Simulation summary

r²SCAN gives ZrTi2In5 [I4/mmm] a slope of ln(magnetic moment) vs. ln(volume) of 9.72 and a B of 91.8 GPa. HSE06 predicts that a F dopant on a S site in Sc2SeS2 [Immm] has a (+/0) defect level above the top of the valence band of 2.11 eV and a (+/0) defect level below the bottom of the conduction band of 0.02 eV. r2SCAN + SOC predicts that holes in Ga4Se3S [P63mc] has a Seebeck coefficient α for a doping density of 1e+18/cm³ at 900 K of 595 uV/K, a Seebeck coefficient α for a doping density of 1e+19/cm³ at 900 K of 397 uV/K and a Seebeck coefficient α for a doping density of 1e+20/cm³ at 900 K of 200 uV/K. MVS predicts that ZnBiAsSe [R3m] has an orientationally averaged effective hole mass (harmonic average) of 0.384 m_e.